{"compound": "dicesium oxalate (Cs2C2O4)", "space_group": "P21/c, monoclinic", "method": "DFT (r2SCAN)", "electronic permittivity": 2.45, "ionic permittivity": 3.99, "refractive index": 1.57, "birefringence": 0.031, "reflectance below the gap": 0.049, "electronic polarisability [Å³ per formula unit]": 12.1}
{"compound": "CoFeScSi2", "space_group": "I-4m2, tetragonal", "system": "point defect Os_Fe, 1 out of 5", "method": "DFT-PBEsol", "density of states within about 0.4 eV of the Fermi level [states/eV per atom]": 0.617}